DFT results

## YCo2B2C (I4/mmm, tetragonal)
DFT (r2SCAN) results
unit cell volume: 128.8 Å³
number of atoms in the cell: 12

## SrCa2AsBr3 (P4/mmm, tetragonal)
DFT (PBEsol) results
volume of the unit cell: 213.5 Å³
number of atoms in the cell: 7

## NaBiOTe (P4/nmm, tetragonal)
PBE+D4 results
conventional cell volume: 182.0 Å³
number of atoms in the cell: 8

## HfNbMo2 (Pm)
DFT (r2SCAN) results
volume of the conventional unit cell (4 atoms): 69.77 Å³

## TiCu3 (P4/mmm, tetragonal)
DFT (LDA) results
cell volume: 47.77 Å³
number of formula units Z: 1

## gray arsenic
PET-OMat-S (machine-learned potential) results
volume of the unit cell (hexagonal axes): 135.4 Å³
number of atoms in the cell: 6

## hafnium titanate (HfTiO4) (Pmn21, orthorhombic)
DFT (PBE) results
unit cell volume (12 atoms): 228.0 Å³

## YAgGa (C2/m, monoclinic)
DFT (r2SCAN) results
cell volume (12 atoms): 252.1 Å³

## SrNiPt (Imma)
DFT (PBEsol) results
conventional cell volume: 214.0 Å³
number of formula units Z: 4
volume per atom: 17.83 Å³

## Cu2CdSnS2TeSe (P1)
DFT (PBEsol) results
conventional cell volume: 187.9 Å³
number of formula units Z: 1

## Na3ClF2 (P-3m1, trigonal)
B1WC results
cell volume V (6 atoms): 91.75 Å³
volume per atom: 15.29 Å³

## Fe4Al3 (I4/mmm, tetragonal)
DFT (r2SCAN) results
cell volume V: 178.1 Å³
number of formula units Z: 2

## FeCoNi (Imm2)
PET-OMat-S (machine-learned potential) results
unit-cell volume: 62.75 Å³
number of formula units Z: 2
volume per atom: 10.46 Å³

## Sc3In3SnGe2Al3 (P-1)
DFT (PBEsol) results
cell volume V (12 atoms): 234.3 Å³

## ZrMo3N4 (Cmmm, orthorhombic)
DFT (PBE) results
unit cell volume: 169.7 Å³
number of atoms in the cell: 16

## Sc(BH4)H2 (P-3, trigonal)
DFT (PBE) results
volume of the conventional unit cell (Z = 2): 142.2 Å³

## LiNbRhAl (F-43m)
optB88-vdW results
unit cell volume (Z = 4): 233.4 Å³

## Ti5ReO12 (P2/c, monoclinic)
r²SCAN+U results
unit-cell volume (36 atoms): 419.8 Å³

## Ca5PdAg4 (P4/mmm, tetragonal)
DFT (PBEsol) results
unit cell volume: 234.6 Å³
number of formula units Z: 1
volume per atom: 23.46 Å³

## InGaB2N3Sb (Cm, monoclinic)
DFT (r2SCAN) results
cell volume: 259.6 Å³
number of formula units Z: 2

## ZrPd5Ag2 (I4/mmm, tetragonal)
DFT (PBEsol) results
unit cell volume: 250.1 Å³
number of atoms in the cell: 16
volume per atom: 15.63 Å³

## Au2In (P63/mmc)
revPBE results
unit cell volume: 122.7 Å³
number of atoms in the cell: 6

## Sc3CoB2C2 (Imm2, orthorhombic)
DFT (PBEsol) results
cell volume: 186.3 Å³
number of atoms in the cell: 16

## Ge (Im-3m)
DFT (PBEsol) results
unit-cell volume: 36.75 Å³
number of atoms in the cell: 2